Calculated properties

With r2SCAN + spin-orbit coupling, we obtain for electrons in CuAu-ordered copper aluminum disulfide a Seebeck coefficient at 900 K (doping 1e+18 per cm³) of -567 μV/K, a Seebeck coefficient at 900 K (doping 1e+19 per cm³) of -375 μV/K, a Seebeck coefficient at 900 K (doping 1e+20 per cm³) of -214 μV/K and a Seebeck coefficient at 900 K (doping 1e+21 per cm³) of -118 μV/K.
With r2SCAN + spin-orbit coupling, we obtain for holes in Li8PtO6 (R-3, No. 148) (remark: The holes are so heavy that they may hop rather than move in bands, which the calculation assumes) a Seebeck coefficient at 900 K (doping 1e+18 per cm³) of 833 μV/K, a Seebeck coefficient at 900 K (doping 1e+19 per cm³) of 634 μV/K, a Seebeck coefficient at 900 K (doping 1e+20 per cm³) of 436 μV/K and a Seebeck coefficient at 900 K (doping 1e+21 per cm³) of 233 μV/K.
Calculations on electrons in MgPdTeO6 (P-31c) with HSE06 + spin-orbit coupling yield a Seebeck coefficient at 900 K (doping 1e+18 per cm³) of -844 μV/K, a Seebeck coefficient at 900 K (doping 1e+19 per cm³) of -646 μV/K, a Seebeck coefficient at 900 K (doping 1e+20 per cm³) of -447 μV/K and a Seebeck coefficient at 900 K (doping 1e+21 per cm³) of -250 μV/K.
With HSE06 + spin-orbit coupling, we obtain for electrons in rhombohedral Bi2Te3 (R-3m) a Seebeck coefficient at 900 K (doping 1e+19 per cm³) of -22 μV/K and a Seebeck coefficient at 900 K (doping 1e+20 per cm³) of -102 μV/K.
With r2SCAN + spin-orbit coupling, we obtain for holes in tr6-calcium digermanide (remark: The undoped crystal's own electrons and holes change the coefficient by 10 μV/K or more up to 10²⁰ per cm³ at 300 K, up to 10²⁰ at 600 K and up to 10²⁰ at 900 K, and the second set's often at heavier doping and lower temperature too. Those values, of which some even have their sign reversed, hang on the overlap, and on giving electrons and holes the same relaxation time. r2SCAN can close a real gap. HSE06 gives these bands no gap) a Seebeck coefficient at 900 K (doping 1e+18 per cm³) of -74 μV/K, a Seebeck coefficient at 900 K (doping 1e+19 per cm³) of -73 μV/K, a Seebeck coefficient at 900 K (doping 1e+20 per cm³) of -62 μV/K and a Seebeck coefficient at 900 K (doping 1e+21 per cm³) of 28 μV/K.
With HSE06 + spin-orbit coupling, we obtain for electrons in TlMo3Te3 (P6_3/m, No. 176) a Seebeck coefficient at 900 K (doping 1e+18 per cm³) of 1 μV/K, a Seebeck coefficient at 900 K (doping 1e+19 per cm³) of 0 μV/K, a Seebeck coefficient at 900 K (doping 1e+20 per cm³) of -3 μV/K and a Seebeck coefficient at 900 K (doping 1e+21 per cm³) of -26 μV/K.
With r2SCAN + spin-orbit coupling, we obtain for holes in C16H6O8Pb2 (C2/m, No. 12) a Seebeck coefficient at 900 K (doping 1e+18 per cm³) of 688 μV/K, a Seebeck coefficient at 900 K (doping 1e+19 per cm³) of 490 μV/K, a Seebeck coefficient at 900 K (doping 1e+20 per cm³) of 291 μV/K and a Seebeck coefficient at 900 K (doping 1e+21 per cm³) of 91 μV/K.
With r2SCAN + spin-orbit coupling, we obtain for electrons in Zn2NI (Pnma, No. 62) a Seebeck coefficient at 900 K (doping 1e+18 per cm³) of -433 μV/K, a Seebeck coefficient at 900 K (doping 1e+19 per cm³) of -241 μV/K and a Seebeck coefficient at 900 K (doping 1e+20 per cm³) of -89 μV/K.
With HSE06 + spin-orbit coupling, we obtain for electrons in ullmannite-type IrSbSe a Seebeck coefficient at 900 K (doping 1e+18 per cm³) of -805 μV/K, a Seebeck coefficient at 900 K (doping 1e+19 per cm³) of -607 μV/K, a Seebeck coefficient at 900 K (doping 1e+20 per cm³) of -409 μV/K and a Seebeck coefficient at 900 K (doping 1e+21 per cm³) of -215 μV/K.
Calculations on electrons in Ag2HgGeSe3S (Cm, No. 8) with r2SCAN + spin-orbit coupling (remark: The undoped crystal's own electrons and holes change the coefficient by 10 μV/K or more up to 10¹⁸ per cm³ at 600 K and up to 10¹⁹ at 900 K, and the second set's often at heavier doping and lower temperature too. Those values hang on the gap, and on giving electrons and holes the same relaxation time. r2SCAN usually makes a gap too narrow. HSE06 gives these bands a gap of 0.82 eV) yield a Seebeck coefficient at 900 K (doping 1e+18 per cm³) of -146 μV/K, a Seebeck coefficient at 900 K (doping 1e+19 per cm³) of -167 μV/K and a Seebeck coefficient at 900 K (doping 1e+20 per cm³) of -96 μV/K.
Calculations on holes in CaHfO3 (R-3) with HSE06 + spin-orbit coupling yield a Seebeck coefficient at 900 K (doping 1e+18 per cm³) of 888 μV/K, a Seebeck coefficient at 900 K (doping 1e+19 per cm³) of 690 μV/K, a Seebeck coefficient at 900 K (doping 1e+20 per cm³) of 492 μV/K and a Seebeck coefficient at 900 K (doping 1e+21 per cm³) of 293 μV/K.
Calculations on electrons in copper indium sulfide (R3m, No. 160) with HSE06 + spin-orbit coupling yield a Seebeck coefficient at 900 K (doping 1e+18 per cm³) of -32 μV/K, a Seebeck coefficient at 900 K (doping 1e+19 per cm³) of -49 μV/K and a Seebeck coefficient at 900 K (doping 1e+20 per cm³) of -84 μV/K.
Calculations on electrons in YMoN3 (Ama2, No. 40) with r2SCAN + spin-orbit coupling (remark: The undoped crystal's own electrons and holes change the coefficient by 10 μV/K or more up to 10¹⁸ per cm³ at 900 K, and the second set's often at heavier doping and lower temperature too. Those values hang on the gap, and on giving electrons and holes the same relaxation time. r2SCAN usually makes a gap too narrow. HSE06 gives these bands a gap of 1.98 eV) yield a Seebeck coefficient at 900 K (doping 1e+18 per cm³) of -626 μV/K, a Seebeck coefficient at 900 K (doping 1e+19 per cm³) of -452 μV/K, a Seebeck coefficient at 900 K (doping 1e+20 per cm³) of -256 μV/K and a Seebeck coefficient at 900 K (doping 1e+21 per cm³) of -76 μV/K.
Calculations on holes in thallium(I) arsenate (P6_3, No. 173) with HSE06 + spin-orbit coupling yield a Seebeck coefficient at 900 K (doping 1e+18 per cm³) of 744 μV/K, a Seebeck coefficient at 900 K (doping 1e+19 per cm³) of 546 μV/K, a Seebeck coefficient at 900 K (doping 1e+20 per cm³) of 347 μV/K and a Seebeck coefficient at 900 K (doping 1e+21 per cm³) of 152 μV/K.
Calculations on electrons in Zr2TiSnO8 (P2) with r2SCAN + spin-orbit coupling yield a Seebeck coefficient at 900 K (doping 1e+18 per cm³) of -797 μV/K, a Seebeck coefficient at 900 K (doping 1e+19 per cm³) of -598 μV/K, a Seebeck coefficient at 900 K (doping 1e+20 per cm³) of -400 μV/K and a Seebeck coefficient at 900 K (doping 1e+21 per cm³) of -200 μV/K.
With HSE06 + spin-orbit coupling, we obtain for holes in Si(CN2)2 (Pn-3m) a Seebeck coefficient at 900 K (doping 1e+18 per cm³) of 802 μV/K, a Seebeck coefficient at 900 K (doping 1e+19 per cm³) of 603 μV/K, a Seebeck coefficient at 900 K (doping 1e+20 per cm³) of 405 μV/K and a Seebeck coefficient at 900 K (doping 1e+21 per cm³) of 206 μV/K.